RaNiO₃ (P6₃/mmc, No. 194), temperature: 300; Boltzmann equation in r2SCAN+U; orientation-averaged phonon thermal conductivity at T = 300 K from r²SCAN+U Boltzmann transport calculations: 20.62 W/(m·K); lattice thermal conductivity along the least conductive direction at 300 K (r2SCAN+U): 3.29 W/(m·K); ratio of the largest to the smallest principal lattice thermal conductivity at 300 K in r2SCAN with a Hubbard U correction: 16.8; r2SCAN+U average phonon linewidth-to-frequency ratio at 300 K: 1.4 %; coherence fraction κC/κL at 300 K (r2SCAN+U, BTE): 1.22 %
RbNi2CoO6 (C2/m), temperature: 300; Boltzmann equation in r2SCAN+U; orientation-averaged phonon thermal conductivity at T = 300 K from r²SCAN+U Boltzmann transport calculations: 43.01 W/(m·K); lattice thermal conductivity along the least conductive direction at 300 K (r2SCAN+U): 1.79 W/(m·K); ratio of the largest to the smallest principal lattice thermal conductivity at 300 K in r2SCAN with a Hubbard U correction: 38.0; r2SCAN+U average phonon linewidth-to-frequency ratio at 300 K: 0.6 %; coherence fraction κC/κL at 300 K (r2SCAN+U, BTE): 0.95 %